{"formula": "Al₃AsIn₂P₄", "sg": "R3m", "xc": "MACE-MPA-0 (machine-learned potential)", "atomic volume [Å^3/atom]": 23.4}
{"formula": "CaSe₃", "sg": "Pc", "case": "using the BaSe₃ cell parameters", "xc": "DFT (PBEsol)", "remark": "without LO-TO splitting", "highest phonon wavenumber at q = 0 (without LO–TO splitting) [1/cm]": 239}
{"formula": "LaPO₄ (010) covered by Rh (001)", "xc": "r²SCAN+rVV10", "interface spacing [angstrom]": 1.96}
{"formula": "ZnO (11−20) covered by CoAl (110)", "xc": "r²SCAN+rVV10 with HSE06 band edges", "n-type barrier height [eV]": 0.10}
{"formula": "calcium monophosphide", "sg": "P-62m", "case": "single Ca ↔ P site swap, charge: 0", "xc": "DFT (r2SCAN)", "remark": "ends as another defect, in which an exchanged atom lies far from the site that it was given", "site-exchange energy for two neighboring atoms [eV]": 6.52}
{"formula": "AsBi₂Ga₄Sb", "sg": "I-4", "xc": "PET-OMat-S (machine-learned potential)", "atomic volume [Å^3/atom]": 30.0}
{"formula": "LaMnN₂", "sg": "Pmmn", "case": "600 K", "xc": "DFT (r2SCAN)", "median mean free path of heat carriers [nm]": 9.3, "v_median of heat-carrying phonons [km/s]": 3.2, "τ_median of heat-conducting phonons [ps]": 3.3}
{"formula": "BaGaO₆Te", "sg": "P-31c", "xc": "DFT (r2SCAN)", "on-site magnetic moment m_O [μ_B]": 0.16}
{"formula": "SSeSi", "sg": "Cmmm", "case": "F_Se", "xc": "r²SCAN+rVV10 with HSE06 band edges", "free-to-bound emission linewidth at 300 K (electron capture in charge state +1) [eV]": 0.49}
{"formula": "Ge₄Pt₃Y₂Zn", "sg": "P-4m2", "xc": "DFT (r2SCAN)", "Y 4d partial density of states at the Fermi level per eV per Y atom": 0.35, "Pt 5d partial density of states at the Fermi level per eV per Pt atom": 0.18, "Zn 3d partial density of states at the Fermi level per eV per Zn atom": 0.011, "Ge 4s partial density of states at the Fermi level per eV per Ge atom": 0.037, "Ge 4p partial density of states at the Fermi level per eV per Ge atom": 0.25}
{"formula": "Cl₇MoOSe", "sg": "P-1", "xc": "r²SCAN+U+rVV10", "m_h* along b [m_e]": 7.5}
{"formula": "Al", "sg": "I4/mmm", "xc": "DFT (r2SCAN)", "maximum ρλ over the transport axes [×10⁻¹⁶ Ω m²]": 5.59}
{"formula": "Bi4RuNb11O36", "sg": "P-1", "xc": "DFT (r2SCAN)", "formation enthalpy [eV atom⁻¹]": -2.47}
{"formula": "La2NiO4", "sg": "Cmce", "case": "neutral Ni vacancy, Ni-rich", "xc": "r²SCAN+U", "change in total magnetization [μ_B]": 0.0}
{"formula": "LuRh₂ (110) deposited on AlSb (110)", "xc": "r²SCAN+rVV10", "remark": "this method failed a lab check: work of separation", "work of separation (WoS) [J/m^2]": 2.82}
{"formula": "cesium hexafluorozirconate", "sg": "P-3m1", "xc": "DFT (r2SCAN)", "nearest-neighbour Zr–F distance [angstrom]": 2.02, "nearest-neighbour Cs–F distance [angstrom]": 3.10}
{"formula": "Co₂Ge₂MoTi", "sg": "Pmn2₁", "xc": "r²SCAN+rVV10", "remark": "the magnetic order is undecided", "maximum local moment m_max [μ_B]": 0.46, "saturation magnetisation μ_0M_s [T]": 0.00, "Fermi-level spin polarization magnitude [%]": 0.00, "energy advantage of parallel spin alignment over the best alternative arrangement [meV per magnetic atom]": -2}
{"formula": "O₁₂Tm₆U", "sg": "R-3", "xc": "DFT (r2SCAN)", "bulk elastic modulus [GPa]": 158}
{"formula": "C₁₈H₂₀O", "sg": "P-1", "xc": "hybrid DFT (HSE06)", "theoretical E_gap [eV]": 3.89}
{"formula": "N₆W₅ (11-22)", "sg": "P6₃/mcm", "xc": "r²SCAN+rVV10", "E_vac − E_F [eV]": 4.54}
{"formula": "TiMnIrZn", "sg": "F-43m", "case": "193Ir Mössbauer spectrum", "xc": "DFT (r2SCAN)", "chemical isomer shift of Ir relative to iridium metal [mm/s]": 0.97, "Ir quadrupole splitting [mm/s]": 0.00}
{"formula": "TaCo2", "sg": "Fd-3m", "case": "-0.75% biaxial strain in the (001) plane", "xc": "PBEsol+DMFT", "largest lasting magnetic moment of any d shell in the paramagnetic regime [μ_B]": 0.234, "largest instantaneous d-shell magnetic moment [μ_B]": 1.475, "effective mass enhancement": 1.364}
{"formula": "TaRu on α-Ga2O3(0001)", "xc": "DFT (r2SCAN)", "energy per unit interface area [J/m^2]": -0.70}
{"formula": "ternary skutterudite Co₂Se₃Sn₃", "case": "temperature: 300", "xc": "DFT (r2SCAN)", "lattice contribution to the c-axis thermal conductivity at 300 K from Boltzmann transport theory at the r2SCAN level [W m⁻¹ K⁻¹]": 6.09}
{"formula": "zinc-blende ZnS", "case": "migration of the oxygen interstitial, q=0", "xc": "RPA+ on HSE06's orbitals", "remark": "this method missed its lab check", "energy barrier for migration in three dimensions [eV]": 1.53}
{"formula": "Y3Ni4Ge4", "sg": "Immm", "xc": "DFT (r2SCAN)", "total magnetic moment per atom [μB/atom]": 0.00}
{"formula": "Mo₄TaW₃", "sg": "Pmmm", "case": "+0.75% (100) biaxial strain", "xc": "HISS", "remark": "doubtful", "strain energy [meV per atom]": 3.544}
{"formula": "Y3Mg2RhIr2Zn", "sg": "Amm2", "case": "193Ir Mössbauer spectrum", "xc": "DFT (r2SCAN)", "chemical isomer shift of Ir relative to iridium metal [mm/s]": 2.21}
{"formula": "K₂Fe₄Cm₂O₁₁", "sg": "Cmmm", "xc": "r²SCAN+U", "DOS at the Fermi level (SOC included) [per eV per atom]": 0.15}
{"formula": "beta-Mo₂O₈RbSm", "xc": "DFT (r2SCAN)", "remark": "4f levels left out", "theoretical direct gap E_g^dir [eV]": 4.04}
{"formula": "As₂Ba₆Cl₃Rh", "sg": "C2/m", "xc": "r²SCAN+rVV10", "CBM effective mass [m_e]": 3.20}
{"formula": "Ba3SrS4", "sg": "Cmmm", "xc": "r²SCAN+rVV10", "elastic tensor component C11 [GPa]": 84.0, "elastic tensor component C12 [GPa]": 17.4, "elastic tensor component C13 [GPa]": 43.4, "elastic tensor component C22 [GPa]": 110, "elastic tensor component C23 [GPa]": 17.5, "elastic tensor component C33 [GPa]": 83.1}